DFT results

crystal & space group & theory & unscreened plasma energy of the conduction electrons [eV] & smallest principal Drude plasma energy ħω_p [eV] & interband absorption edge [eV] & −Re(ε)/Im(ε) at a wavelength of 633 nm & absorptance averaged over the solar spectrum in the opaque limit [%] & visible light transmission (VLT) through a 10 nm film [%] \\
\hline
CaPd5Sn & P4/mmm & r²SCAN & 4.59 & 4.46 & 0.33 & 0.06 & 44 & 25 \\